First-principles data

r2SCAN+rVV10 gives Sn$_4$Bi$_2$P (tin bismuth phosphide) (space group R$\bar{3}$m, rhombohedral) a field gradient Vzz (Bi) of 3.76 ×10²¹ V/m², a field gradient's asymmetry (Bi) of 0.00, a quadrupole coupling size (Bi) of 38.4 MHz, a highest NQR line (Bi) of 6.40 MHz, a field gradient Vzz (P) of -2.79 ×10²¹ V/m² and a field gradient's asymmetry (P) of 0.00.

r2SCAN predicts that Co$_2$GaGe (cobalt gallium germanide) (space group P4/mmm, tetragonal) has a field gradient Vzz (Co) of -1.30 ×10²¹ V/m², a field gradient's asymmetry (Co) of 0.44, a quadrupole coupling size (Co) of 13.2 MHz, a highest NQR line (Co) of 2.78 MHz, a field gradient Vzz (Ga) of -1.98 ×10²¹ V/m² and a field gradient's asymmetry (Ga) of 0.00.

r2SCAN+rVV10 gives La2CuTe4 (space group P21/m) a field gradient Vzz (Cu) of 2.68 ×10²¹ V/m², a field gradient's asymmetry (Cu) of 0.68, a quadrupole coupling size (Cu) of 14.2 MHz and a highest NQR line (Cu) of 7.65 MHz.

r2SCAN gives V$_2$Y$_2$Ge$_2$C (space group I4/mmm, tetragonal) a field gradient Vzz (Y) of -5.65 ×10²¹ V/m², a field gradient's asymmetry (Y) of 0.10, a field gradient Vzz (V) of -9.59 ×10²¹ V/m², a field gradient's asymmetry (V) of 0.08, a quadrupole coupling size (V) of 12.1 MHz and a highest NQR line (V) of 2.58 MHz.